Calculated properties

Ta7InO19 in P-6c2, hexagonal | HSE | total spin moment per formula unit 0.00 μB
IrBa in R-3m, rhombohedral | r²SCAN | total spin moment per formula unit 0.16 μB
PdFe3 in Pm-3m, cubic | MS2 (remark: not the ground state; doubtful: the cells may be in different spin or electronic states, so their differences needn't come from the stated change) | total spin moment per formula unit 8.37 μB
ScNi2Si in P63/mmc | r²SCAN | total spin moment per formula unit 0.00 μB
MoO3 (molybdic oxide) in Pmc21, orthorhombic | r²SCAN | total spin moment per formula unit 0.00 μB
Ti2BiO4 in C2/m, monoclinic | r²SCAN | total spin moment per formula unit 0.1 μB
CoRhSi in Cmcm | r²SCAN | total spin moment per formula unit 0.00 μB
Cu3TeS3Cl in R3m | r²SCAN+rVV10 | total spin moment per formula unit 0.00 μB
CaCu3SiGe3O12 in R-3 | rSCAN (remark: another spin order may be lower) | total spin moment per formula unit 3.0 μB
TiLuO3Br in C2/m, monoclinic | r²SCAN | total spin moment per formula unit 0.00 μB
BiAuCsAs in Cmc21, orthorhombic | r²SCAN+rVV10 | total spin moment per formula unit 0.00 μB
Ag2Rb13P5 in P-3m1, trigonal | r²SCAN+rVV10 | total spin moment per formula unit 0.00 μB
PtHf4Si5 in P21/m, monoclinic | r²SCAN | total spin moment per formula unit 0.00 μB
B3AsO6 in Cc, monoclinic | r²SCAN+rVV10 | total spin moment per formula unit 0.00 μB
double perovskite strontium copper tellurate | r²SCAN+rVV10 (remark: other calculations of this phase find no net moment) | total spin moment per formula unit 1.0 μB
Tl2MnPuCl8 in P2/m | r²SCAN+U+rVV10 | total spin moment per formula unit 0.00 μB
NaSb4Te7 in P-3m1, trigonal | r²SCAN+rVV10 | total spin moment per formula unit 0.00 μB
Li4MnSi2O7 in Cc | HSE | total spin moment per formula unit 5.00 μB
Ru2MnV in P4/mmm, tetragonal | r²SCAN | total spin moment per formula unit 3.8 μB
CuAt in F-43m, cubic | r²SCAN+rVV10 | total spin moment per formula unit 0.00 μB
ZnNiLi in Cmmm, orthorhombic | r²SCAN | total spin moment per formula unit 0.00 μB
TlCl3 (thallium trichloride) in R-3c, rhombohedral | r²SCAN | total spin moment per formula unit 0.00 μB
ScNbO4 in Pnc2 | r²SCAN+U | total spin moment per formula unit 0.00 μB
Zn4Mn3W in P4/mmm, tetragonal | GGA-PBEsol (remark: another spin order may be lower) | total spin moment per formula unit 9.25 μB